DFT results

Crystal; Space group; Case; Method; Remark; Result
β-germanium diselenide; P2_1/c, no. 14; interstitial Ge; DD-RSH-CAM; further charges may be stable; "transition level above valence band (+2/0) 1.59 eV; transition level below conduction band (+2/0) 1.66 eV"
In6MoO12; R-3, no. 148; Nb incorporated on the Mo sublattice; r²SCAN with HSE06 band edges; -; "transition level above valence band (+1/-1) 1.00 eV; transition level below conduction band (+1/-1) 2.67 eV"
BeHgS2; Pna2_1, no. 33; N incorporated on the S sublattice, site 4a at 0.11 0.16 0.6; HSE06; further charges may be stable; "transition level above valence band (+1/-1) 0.69 eV; transition level below conduction band (+1/-1) 1.89 eV"
BaCu2GeS4; P3_121, no. 152; S vacancy, site 6c at 0.05 0.53 0.05; DD-RSH-CAM; further charges may be stable; "transition level above valence band (+2/+1) 0.19 eV; transition level below conduction band (+2/+1) 2.88 eV; transition level above valence band (+1/0) 0.57 eV; transition level below conduction band (+1/0) 2.49 eV"
amorphous HfO (atomic ratio Hf:O = 33.3:66.7); -; Pt interstitial, mean over sites; HSE06; "this method failed its lab check; a learned potential made the glass"; "transition level above valence band (+1/0) 2.28 eV; transition level below conduction band (+1/0) 3.34 eV; transition level above valence band (0/-1) 4.63 eV; transition level below conduction band (0/-1) 0.99 eV; transition level above valence band (+4/+2) 1.19 eV; transition level below conduction band (+4/+2) 4.43 eV"
orthorhombic dicalcium stannide; -; Sn vacancy; r²SCAN with HSE06 band edges; further charges may be stable; "transition level above valence band (+1/0) 0.32 eV; transition level below conduction band (+1/0) 0.08 eV"
InSe3; P1, no. 1; Cl incorporated on the Se sublattice, site 1a at 0.56 0.9 0.86; HSE06; -; "transition level above valence band (+1/-1) 1.07 eV; transition level below conduction band (+1/-1) 0.34 eV"
AgK2S4Sb; Pnn2, no. 34; Si incorporated on the Sb sublattice; r²SCAN+rVV10 with HSE06 band edges; further charges may be stable; "transition level above valence band (0/-1) 0.76 eV; transition level below conduction band (0/-1) 1.44 eV"